We ran HSE06 with spin–orbit coupling on valence-band holes in H$_{4}$PtRb$_{2}$ in P4$_{2}$/mnm (remark: The holes are so heavy that they may hop rather than move in bands, which the calculation assumes) and found that its maximum power factor divided by relaxation time at 300 K is 5.7 ×10¹⁰ W/(m K² s), its maximum power factor divided by relaxation time at 600 K is 4.4 ×10¹⁰ W/(m K² s) and its maximum power factor divided by relaxation time at 900 K is 3.4 ×10¹⁰ W/(m K² s).
We ran BEEF-vdW on As$_{4}$Se$_{3}$ in R$\bar{3}$m (+1.5% uniaxial strain along [1-100]) and found that its total energy per atom referenced to zero strain is 1.205 meV atom⁻¹ and its uniaxial stress σ (positive in tension) is 1.041 GPa.
When Co$_{7}$Ta$_{6}$ μ phase is calculated with r2SCAN, the formation energy is -0.13 eV atom⁻¹.
When AsSb$_{2}$Te$_{4}$ in R$\bar{3}$m is calculated with HSE06, the calculated bandgap energy is 0.00 eV.
We ran r²SCAN with HSE06 band edges on interstitial H in Ca2(Se2O5)(SeO3) in P-1 and found that its no-phonon line energy for hole trapping by the defect in charge state -1 is 2.99 eV, its Franck–Condon shift for hole capture at charge -1 is 1.09 eV, its mean phonon energy of the q → q + 1 hole-capture transition with q = -1 is 59 meV, its classical barrier for nonradiative hole capture in charge state -1 is 0.84 eV, its emission peak energy for radiative hole capture in charge state -1 is 1.91 eV and its emission FWHM at 300 K for hole capture in charge state -1 is 0.66 eV.
We ran r2SCAN on Ti2Pd2In in P4/mbm and found that its Pd quadrupolar coupling constant C$_{Q}$ (absolute value) is 93.8 MHz, its highest Pd NQR frequency is 25.7 MHz, its main component V$_{zz}$ of the EFG tensor at In is 8.76 ×10²¹ V/m², its EFG asymmetry parameter η at the In site is 0.00, its In quadrupolar coupling constant C$_{Q}$ (absolute value) is 163 MHz and its highest In NQR frequency is 27.2 MHz.
We ran r2SCAN on BeCd$_{2}$Te$_{4}$Zn in R3m and found that its directionally averaged hole effective mass (harmonic mean) is 0.277 m0.
When CeSb$_{2}$Se$_{6}$Tl$_{2}$ in C2/m is calculated with r²SCAN+rVV10, the mean Bader effective charge Q$_{B}$ of Tl is 0.57 e, the mean Bader effective charge Q$_{B}$ of Ce is 1.81 e, the mean Bader effective charge Q$_{B}$ of Sb is 1.06 e and the mean Bader effective charge Q$_{B}$ of Se is -0.85 e.